| Crystal | Space group | Method | Remark | Result |
|---|---|---|---|---|
| Sc3Ru2IrAl3 | P-62m, #189 | PET-OMat-S (machine-learned potential) | - | volume of the unit cell (Z = 1) 154.6 Å³; volume per atom 17.17 Å³ |
| Co4NiAl3 | R3m, #160 | PBEsol | - | conventional cell volume (hexagonal axes) 282.6 Å³; number of atoms in the cell 24 |
| TiOsP | P-62m, #189 | r2SCAN+rVV10 | - | unit cell volume (Z = 3) 123.7 Å³ |
| lithium ditungstate | P-1, #2 | r2SCAN+rVV10 | - | unit-cell volume 266.9 Å³; number of formula units Z 2 |
| TiW4 | I4/m, #87 | EAM (force field) | - | unit cell volume (Z = 2) 161.7 Å³; volume per atom 16.17 Å³ |
| Tl2CuMnCl6 | Cmcm, #63 | r2SCAN+U | - | conventional cell volume (40 atoms) 955.6 Å³ |
| ordered Rb1.5K1.5AuO | P-4m2, #115 | SevenNet-l3i5 (machine-learned potential) | - | unit cell volume (10 atoms) 327.6 Å³; volume per atom 32.76 Å³ |
| Ge3H12AlN | R3m, #160 | r2SCAN+rVV10 | - | conventional cell volume (hexagonal axes) 614.6 Å³; number of atoms in the cell 51 |
| LaLuSeS2 | Cmc21, #36 | r2SCAN+rVV10 | - | unit cell volume (Z = 4) 486.2 Å³ |
| ordered GaP0.5As0.25Sb0.25 | P3m1, #156 | r2SCAN | - | unit cell volume 183.1 Å³; number of atoms in the cell 8 |
| Pd2PtCo3O6 | C2/m, #12 | r2SCAN | - | unit cell volume (Z = 2) 245.5 Å³ |
| YAl2P | P6222 | PBE | - | volume of the conventional unit cell (Z = 3) 249.3 Å³ |
| TaNbCo3Al3 | P4mm, #99 | PBEsol | - | cell volume (8 atoms) 108.8 Å³ |
| CsMgTlCl6 | P312, #149 | PBEsol | - | unit cell volume (Z = 1) 293.2 Å³ |
| 4H-germanium | - | LDA | - | unit-cell volume (8 atoms) 181.9 Å³ |
| WV | Fd-3m, #227 | r2SCAN+SOC | - | volume of the unit cell 233.1 Å³; number of atoms in the cell 16 |
| vacancy-ordered double perovskite cesium tellurium iodide | - | MACE-MPA-0 (machine-learned potential) | - | volume of the unit cell 1784 Å³; number of formula units Z 4 |
| Cs4NiO2Cl3 | P21/m | r2SCAN+U | - | cell volume 671.4 Å³; number of atoms in the cell 20; volume per atom 33.57 Å³ |
| PbAg2Se2 | P-3m1, #164 | LDA | - | cell volume V 115.0 Å³; number of atoms in the cell 5 |
| ordered Ga0.75Al0.25Sb | Amm2, #38 | PET-MAD-S 1.6 (machine-learned potential) | - | unit cell volume 465.3 Å³; number of atoms in the cell 16 |
| hcp Nb | P63/mmc | PET-OMat-S (machine-learned potential) | - | volume of the unit cell (2 atoms) 37.72 Å³ |
| Bi3Sb3S2Te7 | P1, #1 | PET-OMat-S+D3(BJ) (machine-learned potential) | doubtful | unit cell volume (Z = 1) 466.7 Å³ |
| Pd4SnSb | P4mm, #99 | OFR2 | - | cell volume V 104.9 Å³; number of formula units Z 1; volume per atom 17.49 Å³ |
| PbFe2(SeO3)4 | P1, #1 | r2SCAN+U | - | unit cell volume 273.0 Å³; number of atoms in the cell 19 |